DFT results

RbY(SeO3)Cl2 (P-1, no. 2) was studied in DFT (r2SCAN), where its electrons per atom (filled shells, Rb 4p) equals 6.0, its band centre from the valence band top (filled shells, Rb 4p) equals -8.42 eV, its electrons per atom (filled shells, Y 4d) equals 1.2, its band centre from the valence band top (filled shells, Y 4d) equals -2.31 eV, its electrons per atom (filled shells, Se 4p) equals 2.1 and its band centre from the valence band top (filled shells, Se 4p) equals -4.59 eV. double perovskite Sr2FeIrO6 (C2/m, no. 12) was studied in r2SCAN+U, where its electrons per atom (filled shells, Fe 3d) equals 5.7, its band centre from the Fermi level (filled shells, Fe 3d) equals -6.43 eV, its electrons per atom (filled shells, Ir 5d) equals 6.3, its band centre from the Fermi level (filled shells, Ir 5d) equals -4.77 eV, its electrons per atom (filled shells, O 2p) equals 5.1 and its band centre from the Fermi level (filled shells, O 2p) equals -3.74 eV. C8H12ClNO6 (P-1, no. 2) was studied in r2SCAN+rVV10, where its electrons per atom (filled shells, N 2p) equals 3.9, its band centre from the valence band top (filled shells, N 2p) equals -8.38 eV, its electrons per atom (filled shells, Cl 3p) equals 1.4 and its band centre from the valence band top (filled shells, Cl 3p) equals -8.97 eV. Within DFT (r2SCAN), CuPdRhSe4 (Imma) is found to have an electrons per atom (filled shells, Cu 3d) of 9.7, a band centre from the Fermi level (filled shells, Cu 3d) of -2.47 eV, an electrons per atom (filled shells, Pd 4d) of 8.7, a band centre from the Fermi level (filled shells, Pd 4d) of -4.00 eV, an electrons per atom (filled shells, Rh 4d) of 7.9 and a band centre from the Fermi level (filled shells, Rh 4d) of -2.71 eV. Within DFT (r2SCAN), Pa6UN12 (protactinium uranium nitride) (R-3, no. 148) is found to have an electrons per atom (filled shells, Pa 6d) of 1.9, a band centre from the valence band top (filled shells, Pa 6d) of -2.85 eV, an electrons per atom (filled shells, Pa 5f) of 1.5, a band centre from the valence band top (filled shells, Pa 5f) of -1.24 eV, an electrons per atom (filled shells, U 6d) of 1.9 and a band centre from the valence band top (filled shells, U 6d) of -2.91 eV. SnS (tin sulfide) (Cmc21, no. 36) was studied in r2SCAN+rVV10, where its electrons per atom (filled shells, Sn 5s) equals 1.8, its band centre from the valence band top (filled shells, Sn 5s) equals -5.58 eV, its electrons per atom (filled shells, Sn 5p) equals 1.8, its electrons per atom (filled shells, S 3p) equals 4.6 and its band centre from the valence band top (filled shells, S 3p) equals -3.08 eV. Na2Cu2NpTe4 (sodium copper neptunium telluride) (P-1, no. 2) was studied in r2SCAN+rVV10, where its electrons per atom (filled shells, Cu 3d) equals 9.8, its band centre from the valence band top (filled shells, Cu 3d) equals -2.18 eV, its electrons per atom (filled shells, Np 6d) equals 2.5, its electrons per atom (filled shells, Np 5f) equals 4.1, its band centre from the valence band top (filled shells, Np 5f) equals -1.06 eV and its electrons per atom (filled shells, Te 5s) equals 1.7. Sb2TeCl (R-3m, no. 166) was studied in r2SCAN+rVV10, where its electrons per atom (filled shells, Sb 5s) equals 1.9, its band centre from the valence band top (filled shells, Sb 5s) equals -8.92 eV, its electrons per atom (filled shells, Sb 5p) equals 2.8, its band centre from the valence band top (filled shells, Sb 5p) equals -3.49 eV, its electrons per atom (filled shells, Te 5s) equals 1.9 and its band centre from the valence band top (filled shells, Te 5s) equals -11.96 eV. Within DFT (r2SCAN), TiTa8 (I4/mmm) is found to have an electrons per atom (filled shells, Ti 3d) of 2.8, a band centre from the Fermi level (filled shells, Ti 3d) of -1.16 eV, an electrons per atom (filled shells, Ta 5d) of 4.1 and a band centre from the Fermi level (filled shells, Ta 5d) of -1.70 eV. Within r2SCAN+rVV10, ordered CsI0.2Br0.8 (Immm, no. 71) is found to have an electrons per atom (filled shells, Cs 5p) of 6.0, a band centre from the valence band top (filled shells, Cs 5p) of -6.72 eV, an electrons per atom (filled shells, I 5p) of 5.8, a band centre from the valence band top (filled shells, I 5p) of -0.31 eV, an electrons per atom (filled shells, Br 4p) of 5.8 and a band centre from the valence band top (filled shells, Br 4p) of -0.71 eV. Ca3PdZn3 intermetallic (C2/m, no. 12) was studied in DFT (r2SCAN), where its electrons per atom (filled shells, Pd 4d) equals 9.7, its band centre from the Fermi level (filled shells, Pd 4d) equals -3.06 eV, its electrons per atom (filled shells, Zn 3d) equals 10 and its band centre from the Fermi level (filled shells, Zn 3d) equals -7.35 eV. Within DFT (r2SCAN), Sr2PtIrO6 (strontium platinum iridium oxide) (C2/m, no. 12) is found to have an electrons per atom (filled shells, Pt 5d) of 8.2, a band centre from the valence band top (filled shells, Pt 5d) of -2.82 eV, an electrons per atom (filled shells, Ir 5d) of 6.2, a band centre from the valence band top (filled shells, Ir 5d) of -5.08 eV, an electrons per atom (filled shells, O 2p) of 5.0 and a band centre from the valence band top (filled shells, O 2p) of -3.79 eV. Within DFT (r2SCAN), LaYIrPd (F-43m) is found to have an electrons per atom (filled shells, Ir 5d) of 8.1, a band centre from the Fermi level (filled shells, Ir 5d) of -2.49 eV, an electrons per atom (filled shells, Pd 4d) of 9.3 and a band centre from the Fermi level (filled shells, Pd 4d) of -3.38 eV. Within DFT (r2SCAN), Ag2CdTiS4 (silver cadmium titanium sulfide) (I-42m, no. 121) is found to have an electrons per atom (filled shells, Ag 4d) of 9.8, a band centre from the valence band top (filled shells, Ag 4d) of -3.11 eV, an electrons per atom (filled shells, Cd 4d) of 10, a band centre from the valence band top (filled shells, Cd 4d) of -8.29 eV, an electrons per atom (filled shells, Ti 3d) of 2.6 and a band centre from the valence band top (filled shells, Ti 3d) of -2.55 eV. Within DFT (r2SCAN), Ag2Zn2Sn intermetallic (P4/mbm, no. 127) is found to have an electrons per atom (filled shells, Sn 5p) of 2.9 and a band centre from the Fermi level (filled shells, Sn 5p) of -3.71 eV. Within DFT (r2SCAN), PdSi (palladium silicide) (P4/nmm, no. 129) is found to have an electrons per atom (filled shells, Pd 4d) of 9.2, a band centre from the Fermi level (filled shells, Pd 4d) of -4.73 eV, an electrons per atom (filled shells, Si 3p) of 2.7 and a band centre from the Fermi level (filled shells, Si 3p) of -4.88 eV. Y2IrCu2 (C2/m) was studied in DFT (r2SCAN), where its electrons per atom (filled shells, Y 4d) equals 2.1, its band centre from the Fermi level (filled shells, Y 4d) equals -2.37 eV, its electrons per atom (filled shells, Ir 5d) equals 8.3, its band centre from the Fermi level (filled shells, Ir 5d) equals -2.56 eV, its electrons per atom (filled shells, Cu 3d) equals 9.7 and its band centre from the Fermi level (filled shells, Cu 3d) equals -3.12 eV. YZrRu6B4 (Pmmm) was studied in DFT (r2SCAN), where its electrons per atom (filled shells, B 2p) equals 2.4 and its band centre from the Fermi level (filled shells, B 2p) equals -4.02 eV. Y3PdAl3Si2 (P-62m) was studied in DFT (r2SCAN), where its electrons per atom (filled shells, Si 3p) equals 3.0 and its band centre from the Fermi level (filled shells, Si 3p) equals -3.09 eV. Within DFT (r2SCAN), BaPdCuGe2 (I-4m2) is found to have an electrons per atom (filled shells, Ba 5p) of 6.0, a band centre from the Fermi level (filled shells, Ba 5p) of -13.34 eV, an electrons per atom (filled shells, Pd 4d) of 9.3, a band centre from the Fermi level (filled shells, Pd 4d) of -3.43 eV, an electrons per atom (filled shells, Cu 3d) of 9.7 and a band centre from the Fermi level (filled shells, Cu 3d) of -3.15 eV. Rb3CaCu2F9 (rubidium calcium copper fluoride) (C2, no. 5) was studied in r2SCAN+U, where its electrons per atom (filled shells, Rb 4p) equals 6.0, its band centre from the valence band top (filled shells, Rb 4p) equals -8.02 eV, its electrons per atom (filled shells, Cu 3d) equals 9.1, its band centre from the valence band top (filled shells, Cu 3d) equals -2.76 eV, its electrons per atom (filled shells, F 2p) equals 5.8 and its band centre from the valence band top (filled shells, F 2p) equals -2.43 eV. Sc8P3Te3S (R-3m, no. 166) was studied in DFT (r2SCAN), where its electrons per atom (filled shells, Sc 3d) equals 1.9, its band centre from the Fermi level (filled shells, Sc 3d) equals -2.66 eV, its electrons per atom (filled shells, P 3p) equals 4.1, its band centre from the Fermi level (filled shells, P 3p) equals -3.61 eV, its electrons per atom (filled shells, Te 5s) equals 1.7 and its band centre from the Fermi level (filled shells, Te 5s) equals -12.40 eV. Within DFT (r2SCAN), Rh2ZnIn intermetallic (Fm-3m, no. 225) is found to have an electrons per atom (filled shells, Rh 4d) of 8.6, a band centre from the Fermi level (filled shells, Rh 4d) of -2.09 eV, an electrons per atom (filled shells, Zn 3d) of 10, a band centre from the Fermi level (filled shells, Zn 3d) of -6.96 eV, an electrons per atom (filled shells, In 5s) of 1.1 and a band centre from the Fermi level (filled shells, In 5s) of -6.49 eV. CsRbMoSeS2 (C2/m) was studied in r2SCAN+rVV10, where its electrons per atom (filled shells, Cs 5p) equals 6.0, its band centre from the valence band top (filled shells, Cs 5p) equals -9.30 eV, its electrons per atom (filled shells, Rb 4p) equals 6.0, its band centre from the valence band top (filled shells, Rb 4p) equals -11.75 eV, its electrons per atom (filled shells, Mo 4d) equals 5.0 and its band centre from the valence band top (filled shells, Mo 4d) equals -3.61 eV.